{"compound": "Rh2Ta", "space_group": "C2/m", "method": "DFT-r2SCAN", "mass density [g cm⁻³]": 14.22, "⟨d_NN⟩ [Å]": 2.679, "unit cell dimension a [Å]": 8.646, "unit cell dimension b [Å]": 3.946, "c-axis lattice parameter [Å]": 5.470, "β (conventional cell) [°]": 104.5}
{"compound": "GaAuSiO5", "space_group": "Cmcm", "method": "DFT-r2SCAN", "mass density [g cm⁻³]": 6.01, "energy relative to competing phases [meV/atom]": 107, "cohesive energy [eV atom⁻¹]": 4.87}
{"compound": "VCu3Se2S2", "space_group": "Cmm2", "method": "DFT-r2SCAN", "mass density [g cm⁻³]": 4.69, "energy relative to competing phases [meV/atom]": -1, "cohesive energy [eV atom⁻¹]": 4.06}
{"compound": "Ca2VO4", "space_group": "Pbam", "system": "spins alternating (010) planes", "method": "DFT-r2SCAN", "mass density [g cm⁻³]": 3.867, "⟨d_NN⟩ [Å]": 2.045}